formula  space group  functional  remark  result
Fe2TiO5  Cmcm  DFT-PBE  not the ground state  volume of the conventional unit cell (32 atoms) 378.6 Å³
Bi2FeNiZr4  Pm, monoclinic  MACE-MPA-0 (machine-learned potential)  -  cell volume 166.6 Å³; number of atoms in the cell 8
La2Mg6Sn3  P-62m, hexagonal  DFT (r2SCAN)  -  volume of the conventional unit cell 291.3 Å³; number of formula units Z 1; volume per atom 26.48 Å³
Ge3RhSr  I4mm, tetragonal  DFT (r2SCAN)  -  unit cell volume (10 atoms) 201.1 Å³
AgP3Si2  Cc, monoclinic  DFT (r2SCAN)  -  unit cell volume 464.9 Å³; number of formula units Z 4; volume per atom 19.37 Å³
Fe9Co2Mn  P4/mmm  MEAM (force field)  -  conventional cell volume (12 atoms) 140.4 Å³; volume per atom 11.70 Å³
Mo2S3Te  P3m1, trigonal  PET-OMat-S+D3(BJ) (machine-learned potential)  -  unit-cell volume 113.5 Å³; number of atoms in the cell 6
Ba2Ge5Sn  Amm2, orthorhombic  DFT (LDA)  -  unit-cell volume 401.8 Å³; number of formula units Z 2
AuBO2  Cc, monoclinic  MACE-MPA-0 (machine-learned potential)  -  cell volume 256.4 Å³; number of atoms in the cell 16; volume per atom 16.03 Å³
Ag2In2Se3S  Pc  MACE-MPA-0 (machine-learned potential)  -  volume of the conventional unit cell (16 atoms) 452.3 Å³
La2O2Ta2TiZn  P-4m2, tetragonal  vdW-DF-cx  -  unit cell volume (8 atoms) 163.8 Å³
Hf3TaTi2N6  C2/m  optB88-vdW  -  volume of the unit cell (24 atoms) 259.6 Å³